L10 Ni2FeGa
functional: r2SCAN meta-GGA
resistivity–mean free path product along the worst axis: 8.38 ×10⁻¹⁶ Ω m²
degree of spin polarization of the current: 87 %

Mn2Cu9Sb (manganese copper antimonide) (space group #123), under an applied pressure of 3 GPa
functional: r2SCAN meta-GGA
V/N: 12.9 A^3/atom